DFT results

With N12, we obtain for orthorhombic Bi2O2Se (No. 71) (on the lattice of Bi2O2S) an onset of strong absorption (10 per μm) of 1.841 eV, a reflectance at 589 nm of 40.65 %, a refractive index at 589 nm of 4.375, an extinction coefficient at 589 nm of 0.772, a refractive index at 193 nm of 1.129 and an extinction coefficient at 193 nm of 2.070.
Calculations on monoclinic ordered Sn0.5Si2.5N4 (No. 6) with HSE06 yield an onset of strong absorption (10 per μm) of 5.900 eV, a reflectance at 589 nm of 10.96 %, a refractive index at 589 nm of 1.990, an extinction coefficient at 589 nm of 0.000, a refractive index at 193 nm of 2.426 and an extinction coefficient at 193 nm of 0.245.
With HSE06, we obtain for Ba2CdSe2F2 (P-4m2) (+3.6% shear strain between [100] and [001]) an onset of strong absorption (10 per μm) of 3.883 eV, a reflectance at 589 nm of 13.90 %, a refractive index at 589 nm of 2.189, an extinction coefficient at 589 nm of 0.000, a refractive index at 193 nm of 2.220 and an extinction coefficient at 193 nm of 1.511.
With HSEsol, we obtain for Zn2SnSe3S (Cm) an onset of strong absorption (10 per μm) of 2.755 eV, a reflectance at 589 nm of 22.22 %, a refractive index at 589 nm of 2.771, an extinction coefficient at 589 nm of 0.171, a refractive index at 193 nm of 2.283 and an extinction coefficient at 193 nm of 1.818.